| Formula | Symmetry | Case | Functional | Mean outward shift of the defect site's first shell of neighbours [Å] | Largest shift of a host atom [Å] |
|---|---|---|---|---|---|
| Ta3W13 | Amm2 | neutral Ta vacancy (next to 1 Ta and 7 W), 32-atom cell | r2SCAN | -0.046 | 0.100 |
| Ti6AuAs2 | P31m | neutral arsenic monovacancy (V_As), 27-atom cell | r2SCAN | -0.001 | 0.249 |
| Nb2GaN | P6_3/mmc | neutral niobium antisite on the gallium site (Nb_Ga), 32-atom cell | PBEsol | 0.024 | 0.093 |
| HfZr2TiN4 | C2/m | neutral N vacancy (next to 1 Hf, 2 Ti and 3 Zr), 32-atom cell | r2SCAN | 0.072 | 0.132 |